DFT results

GdCuPb [P63mc]; DFT (r2SCAN); elastic constant (C11) 145 GPa; elastic constant (C12) 56.9 GPa; elastic constant (C13) 43.3 GPa; elastic constant (C33) 109 GPa; elastic constant (C44) 59.0 GPa
I4/mcm TlInSe2 (100) deposited on R-3m KLaTe2 (0001); r²SCAN+rVV10; work of separation 0.218 J/m²; shortest distance across 3.27 Å; interface dipole 1.70 eV
SrGe2Br6 [C2/m]; r²SCAN+rVV10; computed smallest direct gap 2.898 eV
MgIr [Pm-3m]; DFT (r2SCAN); absorption of a small sphere in water (400 to 700 nm) 28 μm²/μm³; absorption of a small sphere in water (700 to 1350 nm) 2.3 μm²/μm³
K2NaPbF6 [P21/c]; r²SCAN shifted to the HSE06 gap; refractive index at 589 nm (nearly perpendicular to the ab plane) 1.37; refractive index at 589 nm (along b) 1.47; refractive index at 589 nm (at 5° from a) 1.48
Pt8Cu2Sb [C2/m]; DFT (r2SCAN); energy of formation -0.1 eV per atom
MnB [I41/amd]; optB88-vdW; net moment 0.7 μB per atom [observed: MnB (Pnma): saturation moment per atom = 0.96 μB]
LuRh2Tl [Fm-3m], (211) surface plane; DFT (r2SCAN); surface energy 1.6 J/m²
Rb2(N3)Br [P4/mbm]; r²SCAN+rVV10; electron mass (in the ab plane) 0.54 m_e; electron mass (along c) 3.7 m_e
GeC [P3m1], at 10 GPa; DFT-PBEsol (remark: without LO-TO splitting); top optical phonon 829 cm⁻¹
ScNiNO [Pmmm]; PBEsol+DMFT; largest lasting moment of a d shell in the paramagnet 1.841 μB; largest instantaneous moment of a d shell 1.893 μB
La6Sb3Se2S [C2/m]; r²SCAN+rVV10; permittivity at 633 nm (ε1) 6.9; permittivity at 633 nm (ε2) 5.3
C18H15ClN2 [P-1]; r²SCAN+rVV10 shifted to the HSE06 gap; refractive index at 589 nm (at 44° from a) 1.63; refractive index at 589 nm (at 31° from c) 1.92; refractive index at 589 nm (at 30° from b) 2.44
Y2Ni4GaSn3 [P-4m2]; DFT (r2SCAN); interband ε2 (3 eV) 9.5; interband ε2 (5 eV) 8.7
Sr4Ru2O9 [P321]; DFT (r2SCAN); electron density of states mass 13 m_e; effective density of conduction states at 300 K 1.2e+21 per cm³; distance to the next conduction band of its spin 0.00 eV; hole mass 42 m_e; hole density of states mass 20 m_e; effective density of valence states at 300 K 2.2e+21 per cm³
melt-quenched amorphous Sn0.3333O0.6667, C replacing O; hybrid DFT (HSE06) (remark: this method missed its lab check; a learned potential made the glass); standard deviation over sites of the vertical level above valence band (charge -2 to -1) 0.74 eV
Fm-3m PbTe (100) deposited on Fm-3m Rb2SnCl6 (100); r²SCAN+rVV10; work of separation 0.171 J/m²; shortest distance across 3.36 Å; interface dipole 0.264 eV
MnVI4 [P2/m]; hybrid DFT (HSE06); computed least direct gap 3.39 eV; computed band gap with spin-orbit coupling 3.33 eV
Li4FeN2 [P-1]; DFT (r2SCAN); energy of formation -0.4 eV per atom
SiSe [F-43m]; r²SCAN+rVV10; volume 28 Å³ per atom
AuAlTe2 [P-1]; r²SCAN+rVV10; mean electron mass 0.39 electron masses
CaYCu2Ga4 [Amm2]; DFT (r2SCAN); absorption of a small sphere in water (400 to 700 nm) 14 μm²/μm³; absorption of a small sphere in water (700 to 1350 nm) 4.2 μm²/μm³
KNbAs2O8 [P21/c]; G0W0 from r²SCAN (with r²SCAN's spin-orbit coupling added); computed least direct gap by G0W0 with spin-orbit coupling 6.49 eV; computed excess of the least direct gap over the band gap by G0W0 with spin-orbit coupling 0.00 eV
Pd3CuSn2 [P4/mmm]; DFT (r2SCAN); resistivity times mean free path, ρλ (along c) 11.76 10⁻¹⁶ Ω m²
Y6BiSb3Te2 [C2/m]; r²SCAN+rVV10; field gradient Vzz (Bi) 3.32 ×10²¹ V/m²; field gradient's asymmetry (Bi) 0.22; quadrupole coupling size (Bi) 33.9 MHz; highest NQR line (Bi) 5.62 MHz; field gradient Vzz (Te) 1.04 ×10²¹ V/m²; field gradient's asymmetry (Te) 0.32
ErAgSn [P63mc]; r²SCAN+rVV10; shear modulus 48 GPa; Young's modulus 122 GPa
Y2AsO2 [I4/mmm]; MACE-MPA-0 (machine-learned potential); volume 18 Å³ per atom
ordered Sc0.5Al0.5N [Pmc21], +1.5% uniaxial strain along [010], other dimensions held; DD-r²SCANH; computed smallest direct gap 3.705 eV
Sr2ZnReO6 [I4/m]; hybrid DFT (HSE06); sizes of the largest moments within atomic spheres (Re) 0.44 μB
CdIn2Se3S [P1]; r²SCAN+rVV10; electron mass (at 11° from [1−10]) 0.15 m_e; electron mass (at 10° from [111]) 0.16 m_e; electron mass (at 12° from [11−1]) 0.20 m_e
C12H16Cl4N2O6Pt [P-1], at 8 GPa; PET-MAD-S 1.6+D3(BJ) (machine-learned potential); lowest optical phonon at the zone centre (negative if imaginary) 78.49 cm⁻¹
FeZr6Cl15 [Im-3m]; r²SCAN+rVV10; site moments (Fe) -0.21 μB; site moments (Zr) 0.08 μB